DFT results

Compound	Space group	Functional	Result
strontium niobium oxide (SrNbO3)	R-3c	r²SCAN	unit-cell volume (hexagonal axes, Z = 6) 393.0 Å³
BaPtBi intermetallic	P63/mmc	r²SCAN	unit-cell volume 189.5 Å³; number of formula units Z 2
SrAl2 intermetallic	P6/mmm	LDA	unit-cell volume (3 atoms) 74.64 Å³; volume per atom 24.88 Å³
MgTaIr2	Fm-3m	PET-OMat-S (machine-learned potential)	unit-cell volume 252.6 Å³; number of atoms in the cell 16; volume per atom 15.79 Å³
ZrO2 (zirconium oxide)	P42/nmc	GGA-PBE	unit-cell volume (6 atoms) 69.30 Å³
GeO2 (germanium oxide)	Ima2	PBE+D3(BJ)	unit-cell volume 455.0 Å³; number of formula units Z 8
holmium copper iron oxide (HoCu3Fe4O12)	Im-3	r²SCAN+U	unit-cell volume (40 atoms) 398.4 Å³
GaAlSb2	R3m	GGA-PBE	unit-cell volume (hexagonal axes) 361.9 Å³; number of formula units Z 3
ZnCd2Se2Te	P3m1	PET-OMAD-S (machine-learned potential)	unit-cell volume (6 atoms) 168.4 Å³
GeGaSbS4	R3m	LDA	unit-cell volume (hexagonal axes, 21 atoms) 413.1 Å³
HgZn3S2Te2	P3m1	GGA-PBEsol	unit-cell volume (8 atoms) 198.8 Å³; volume per atom 24.86 Å³
indium scandium aluminum nitride (In2ScAl2N5)	I-4m2	r²SCAN	unit-cell volume 263.3 Å³; number of formula units Z 2
SnO2	I-42d	GGA-PBEsol	unit-cell volume 263.7 Å³; number of formula units Z 4
L12 CrPt3	-	SevenNet-l3i5 (machine-learned potential)	unit-cell volume 60.27 Å³; number of atoms in the cell 4
Rh2PdZn3 intermetallic	P4/mmm	PET-OMAD-S (machine-learned potential)	unit-cell volume (6 atoms) 79.70 Å³; volume per atom 13.28 Å³
CoNiGeSi	Pmn21	MACE-MPA-0 (machine-learned potential)	unit-cell volume 100.5 Å³; number of atoms in the cell 8; volume per atom 12.56 Å³